Simulation summary

formula  symmetry  theory  result
GaNi2Ti2  P4/mbm, tetragonal  r²SCAN  lightness (L*) 81; CIELAB a* 2; CIELAB b* 0.00; colour coordinate C* (CIELAB) 2
MgTiNiZn  F-43m  r²SCAN  DOS at EF 0.58 per eV per atom